DFT results

1. PtLi2Si3 in P63/mmc, No. 194: r2SCAN solar absorptance of an opaque sample 47 %, daylight transmittance of a 10 nm film 16 %, hyperbolic spectral bandwidth Δ(ħω) 0.00 eV, ⟨ε2^inter⟩ (800–2500 nm) 11
2. c-indium oxide, (Zn_{In} + Zn_{In}) complex: r2SCAN metastable (0/-) thermodynamic transition level above the valence band edge 0.81 eV, metastable (-/2-) thermodynamic transition level above the valence band edge 1.02 eV
3. Sc3AlN4 in Pm-3m, at 8 GPa: r2SCAN lowest ω_opt(Γ) (< 0 if imaginary) -44.32 cm-1
4. GeSeBr2 in Pnna, No. 52: r2SCAN+rVV10 shifted to the HSE06 gap a-axis refractive index at 589 nm 2.21, real part of the refractive index for E ∥ b at 589 nm 2.19, refractive index for 589 nm light polarised parallel to the c-axis 2.14